First-principles data

NaLiAgAs in No. 216 by DFT-PBEsol -> heat of formation -0.34 eV atom⁻¹
Cu13Ge2 in P-1 by DFT-PBEsol -> modulus of rigidity 47 GPa, Young's modulus of elasticity 127 GPa
SrMg2BiSb in No. 156 by r2SCAN+rVV10 -> vibrational free energy F_vib at T = 50 K 25 meV per atom, vibrational free energy F_vib at T = 100 K 19 meV per atom, vibrational free energy F_vib at T = 200 K -5 meV per atom, vibrational free energy F_vib at T = 298 K -40 meV per atom, vibrational free energy F_vib at T = 600 K -191 meV per atom, vibrational free energy F_vib at T = 1000 K -452 meV per atom
stishovite (silicon dioxide) in No. 136, Au_Si center, 1 in 16 by DFT-r2SCAN -> net spin magnetisation per cell 1 μB, maximum spin magnetic moment on a single atom 0.465 μB
FeNiSn4 in No. 124 by DFT-r2SCAN -> unsigned on-site spin magnetic moment (Fe, w/ SOC) 2.52 μB, total ms (with SOC) 2.16 μB per formula unit
Ba2Zn3In5 in No. 115 by DFT-r2SCAN -> unscreened intraband plasma energy 4.65 eV, unscreened plasma energy (minimum over polarisation directions) 3.79 eV, ħω of the lowest plasmon 10.58 eV, negative of the ratio of the real to the imaginary part of the permittivity at 633 nm 0.26, absorptance averaged over the solar spectrum in the opaque limit 37 %, visible light transmittance of a 10 nm film 22 %
C12H16N6Zn in No. 70 by r2SCAN+rVV10 -> mean Bader atomic volume of zinc 11.8 Å³, mean Bader atomic volume of carbon 9.1 Å³, mean Bader atomic volume of nitrogen 17.6 Å³, mean Bader atomic volume of hydrogen 5.4 Å³
germanium, (Sn_Ge–Bi_Ge) defect complex by DFT-r2SCAN -> E_rel (lowest found at r = 4.01 Å, q = +1, zero at the nearest pair) -0.01 eV, E_rel (lowest found at r = 4.71 Å, q = +1, zero at the nearest pair) -0.04 eV, E_rel (lowest found at r = 5.68 Å, q = +1, zero at the nearest pair) -0.03 eV